| compound | space group | functional | colour CIELAB (L*) | colour CIELAB (a*) | colour CIELAB (b*) | colour CIELAB (C*) |
|---|---|---|---|---|---|---|
| Au6InGe2 | C2/m | DFT (r2SCAN) | 89 | 0.00 | 2 | 2 |
| ScMo$_{13}$P$_{9}$ | No. 187 | DFT (r2SCAN) | 79 | 0.00 | 1 | 1 |
| CaIrZnSn | Cmc21 | DFT (r2SCAN) | 76 | 7 | 4 | 8 |
| Sr$_{3}$Ni$_{2}$ | No. 65 | DFT (r2SCAN) | 76 | 0.00 | -2 | 2 |
| Cs$_{2}$Rb$_{4}$Au$_{2}$O | No. 139 | DFT (r2SCAN) | 26 | -14 | -17 | 22 |
| Sr$_{6}$Pd$_{2}$Au | No. 162 | DFT (r2SCAN) | 84 | -7 | 16 | 18 |
| Sc2Co3Ru | P63/mmc | DFT (r2SCAN) | 81 | 0.00 | 3 | 3 |
| Zr$_{4}$AuZn$_{5}$ | No. 12 | DFT (r2SCAN) | 74 | 4 | 3 | 5 |
| HfCoIn | No. 63 | DFT (r2SCAN) | 77 | 1 | 1 | 2 |
| B2 TmIn | - | DFT (r2SCAN) | 83 | 1 | -3 | 3 |
| Ir$_{2}$CuSn$_{4}$ | No. 166 | DFT (r2SCAN) | 78 | -1 | 2 | 2 |
| NiCuP | F-43m | DFT (r2SCAN) | 67 | 10 | 7 | 12 |
| Sc$_{3}$HfZn$_{4}$ | No. 123 | DFT (r2SCAN) | 77 | -1 | 4 | 4 |
| Au$_{2}$ZrAl | No. 225 | DFT (r2SCAN) | 79 | 1 | 4 | 4 |
| Sr$_{4}$YTi$_{3}$O$_{12}$ | No. 229 | DFT (r2SCAN) | 43 | 0.00 | -6 | 6 |
| La$_{2}$Cu$_{7}$Zn$_{2}$Al | No. 10 | DFT (r2SCAN) | 80 | 8 | 8 | 12 |
| SrLaCu$_{2}$Si$_{2}$ | No. 164 | DFT (r2SCAN) | 74 | 7 | 20 | 21 |
| Sr$_{2}$Rh$_{2}$Cu$_{3}$ | No. 12 | DFT (r2SCAN) | 78 | 1 | 3 | 3 |
| Ta5Mn4Pd | P4/mmm | DFT (r2SCAN) | 80 | 0.00 | 0.00 | 0.00 |
| Cu5ZnGe | Cmmm | DFT (r2SCAN) | 85 | 5 | 12 | 13 |
| LaVON | No. 129 | DFT (r2SCAN) | 68 | 7 | 10 | 13 |
| MgRh$_{2}$Ga$_{2}$ | No. 127 | DFT (r2SCAN) | 78 | -2 | 4 | 5 |
| Pd$_{4}$Cu$_{4}$Zn | No. 139 | DFT (r2SCAN) | 82 | 1 | 7 | 7 |
| NbRh$_{4}$Zn$_{3}$ | No. 123 | DFT (r2SCAN) | 79 | -3 | -1 | 3 |
| Pr$_{2}$Ni$_{3}$Ge$_{5}$ | No. 72 | DFT (r2SCAN) | 77 | 1 | 2 | 2 |
| LaIrIn | No. 62 | DFT (r2SCAN) | 77 | -2 | 1 | 3 |
| Pd$_{2}$PtAu | No. 166 | DFT (r2SCAN) | 86 | 0.00 | 2 | 2 |
| CaIr$_{6}$Ge$_{3}$Si | No. 187 | DFT (r2SCAN) | 76 | 0.00 | 5 | 5 |
| Sr$_{2}$AuZn$_{2}$ | No. 38 | DFT (r2SCAN) | 78 | 3 | 7 | 8 |
| Hf3Rh2Cu | P4/mmm | DFT (r2SCAN) | 76 | 2 | 20 | 20 |
| Mo$_{2}$GeC | No. 194 | DFT (r2SCAN) | 81 | 2 | 10 | 10 |
| MnNiGa2 | P4/mmm | DFT (r2SCAN) | 75 | -1 | 4 | 5 |